Calculated properties

formula & symmetry & theory & result \\
\hline
Mn$_{2}$Co$_{4}$GaSi & #166 & r2SCAN & imaginary part of the interband dielectric function at 0.5 eV 66; imaginary part of the interband dielectric function at 0.75 eV 24; imaginary part of the interband dielectric function at 1 eV 16; imaginary part of the interband dielectric function at 1.25 eV 13; imaginary part of the interband dielectric function at 1.5 eV 13; imaginary part of the interband dielectric function at 2 eV 13 \\
PtScTe & P4/nmm & r2SCAN+rVV10 & formation enthalpy -1.08 eV per atom \\